Calculated properties

DFT-r2SCAN run on BaEuAg2P2 (space group P-3m1) finished: magnetic moment per atom = 1.17 μB per atom